Task: estimate the DFT-HSE06 result for Mg impurity on the Ga site at the Pt(311)/GaN(10-10) interface (2.02×10¹⁴ cm⁻²) (remark: the reference site may not be converged; an idealized interface; the same calculation in r2SCAN failed its lab check on Si and Ge).
Answer: segregation energy (from the interior of GaN) -1.76 eV

Q: What does DFT-HSE06 give for substitutional P at the SiO2/Si(001) interface, Si site, rough interface model (1.69×10¹⁴ cm⁻²) (remark: another sort of site lies lower; a nearly equal site gives another shift; an idealized interface; this method failed its lab check)?
A: The segregation energy (from the interior of Si) is -0.10 eV.

Q: What does DFT-HSE06 give for phosphorus occupying Ge or Si lattice sites at the interface of Si0.5Ge0.5 on (001)-oriented silicon (1.69×10¹⁴ cm⁻²) (remark: the alloy is an ordered stand-in)?
A: The segregation energy (from the interior of Si) is 0.00 eV, the segregation energy (from the interior of Si0.5Ge0.5) is -0.11 eV and the partition energy (inside Si0.5Ge0.5 less inside Si) is 0.11 eV.

Q: What does DFT-r2SCAN give for F as an interstitial at the interface of Al0.5Ga0.5As on GaAs(001) (0.78×10¹⁴ per cm²)?
A: The segregation energy (from the interior of GaAs) is -0.80 eV and the segregation energy (from the interior of Al0.5Ga0.5As) is -0.07 eV.

Task: estimate the DFT-HSE06 result for the GeO2/Ge(001) interface containing Cl interstitials (1.55×10¹⁴ cm⁻²) (remark: another sort of site lies lower; a nearly equal site gives another shift; an idealized interface; this method failed its lab check).
Answer: segregation energy (from the interior of Ge) -1.76 eV